Simulation summary

When Zr7Nb(P2O7)8 [P-1] is calculated with PBE0, the cell volume V (80 atoms) is 1202 Å³ and the volume per atom is 15.03 Å³.